DFT results

r2SCAN predicts that beta-WP$_{2}$ has a volume of the conventional unit cell of 177.5 Å³, a number of formula units Z of 4 and a volume per atom of 14.79 Å³.

r2SCAN gives Au$_{2}$Mn (C2/m) a unit-cell volume (6 atoms) of 100.4 Å³.

rVV10 gives chalcopyrite CdSnAs$_{2}$ a unit cell volume (Z = 4) of 477.9 Å³.

r2SCAN gives CsHgBr$_{3}$ (P6$_{3}$/mmc) a cell volume V (Z = 2) of 360.6 Å³.

PBEsol gives In2Al3N4Sb (R3m) a unit-cell volume (hexagonal axes) of 459.7 Å³ and a number of formula units Z of 3.

r2SCAN gives Zn$_{4}$HgS$_{2}$Te$_{3}$ (Cm) a volume of the unit cell of 517.9 Å³ and a number of formula units Z of 2.

r2SCAN gives FeAl$_{3}$O$_{6}$ (R3) a cell volume (hexagonal axes) of 267.0 Å³ and a number of formula units Z of 3.

MACE-MPA-0 (machine-learned potential) predicts that Pt12Ag3Sn (P4/mmm) has a volume of the unit cell of 257.5 Å³ and a number of atoms in the cell of 16.

rSCAN predicts that zinc-blende BP (F$\bar{4}$3m) has a cell volume of 93.07 Å³, a number of atoms in the cell of 8 and a volume per atom of 11.63 Å³.

PBEsol gives AgSnGe$_{2}$Te$_{4}$ (P2/m) a unit cell volume of 209.3 Å³, a number of formula units Z of 1 and a volume per atom of 26.16 Å³.

r2SCAN predicts that YPt$_{2}$Al (Pnma) has a unit-cell volume of 290.9 Å³ and a number of formula units Z of 4.

PET-MAD-S 1.6 (machine-learned potential) predicts that ordered Zr$_{0.5}$Ti$_{0.5}$Si (P2$_{1}$/m) has a cell volume V of 130.6 Å³ and a number of atoms in the cell of 8.

PBE0 gives chernovite-(Y) (YAsO$_{4}$) a unit cell volume of 313.9 Å³ and a number of formula units Z of 4.

r²SCAN+rVV10 predicts that Mg3Cd2O4(OH)2 (P-3m1) has a cell volume V of 129.6 Å³ and a number of atoms in the cell of 13.

PBEsol predicts that AgHTe (P2$_{1}$/m) has a unit cell volume (Z = 2) of 116.3 Å³ and a volume per atom of 19.38 Å³.

PBE+D3(BJ) gives WSSe (P$\bar{3}$m1) a unit-cell volume of 222.8 Å³, a number of formula units Z of 4 and a volume per atom of 18.56 Å³.

r²SCAN+rVV10 predicts that TaS$_{2}$H (R3m) has a cell volume V (hexagonal axes) of 182.1 Å³, a number of formula units Z of 3 and a volume per atom of 15.17 Å³.

r2SCAN predicts that ordered Hg$_{0.5}$Mg$_{0.5}$Se (Cmc2$_{1}$) has a cell volume V (16 atoms) of 450.0 Å³.

r²SCAN+rVV10 gives Ba$_{5}$In$_{4}$Bi$_{5}$ (P4nc) a cell volume (28 atoms) of 1018 Å³.

r²SCANh predicts that KOH (P2$_{1}$/c) has a volume of the unit cell (Z = 4) of 162.2 Å³.

PBE gives WNb$_{2}$CN$_{2}$ (Immm) a volume of the unit cell of 128.8 Å³ and a number of formula units Z of 2.

r2SCAN predicts that TaTiNb$_{2}$O$_{8}$ (Pmmm) has a volume of the unit cell of 138.7 Å³ and a number of formula units Z of 1.

r2SCAN gives Mg$_{2}$IrGa$_{6}$ (P$\bar{3}$m1) a cell volume of 153.7 Å³, a number of atoms in the cell of 9 and a volume per atom of 17.08 Å³.

r2SCAN gives CuGaCl$_{4}$ (I$\bar{4}$) a unit cell volume (12 atoms) of 301.4 Å³.